AgCl₃ (R3̄m, no. 166); HSE06; unit cell volume (hexagonal axes) 334.4 Å³; number of atoms in the cell 12
Zn₂SnSiAs₄ (I4̄, no. 82); r2SCAN+rVV10; unit cell volume 368.8 Å³; number of formula units Z 2; volume per atom 23.05 Å³